{"compound": "film of Ni2Si (100) (Pnma) on Te (10-10) (P3121)", "method": "r2SCAN+rVV10 with HSE06 band edges", "remark": "this method failed a lab check: a barrier's change between two metals on one substrate", "electron injection barrier [eV]": 0.223, "hole injection barrier [eV]": 0.189}
{"compound": "film of HfW2 (111) (Fd-3m) on K3Sb (0001) (P63/mmc)", "method": "r2SCAN+rVV10 with HSE06 band edges", "remark": "this method failed a lab check: a barrier's change between two metals on one substrate", "electron injection barrier [eV]": -0.402, "hole injection barrier [eV]": 1.27}